Calculated properties

crystal	symmetry	theory	result
Pb4Zr3TiO12	Pm	r2SCAN	volume of the conventional unit cell 284.2 Å³; number of atoms in the cell 20
Bi2TeSe	P3m1, trigonal	LDA	volume of the conventional unit cell 367.8 Å³; number of formula units Z 3; volume per atom 30.65 Å³
Ga2NAs	P3m1, trigonal	PBEsol	volume of the conventional unit cell (Z = 3) 199.4 Å³
ZnSe	P4_2/mnm, tetragonal	HSE06	volume of the conventional unit cell 194.6 Å³; number of atoms in the cell 8